Simulation summary

Q: What does SOGGA11-X give for triclinic CdAlGaSe3Te in P1, No. 1 ((100) in-plane biaxial strain of -1.5%)?
A: The computed minimum vertical band gap is 4.201 eV.

Q: What does r2SCAN+U give for monoclinic Sr4CrMoO8 in C2/m, No. 12?
A: The E(VB) − E(VB−1) in the spin channel of the valence-band maximum is 0.43 eV.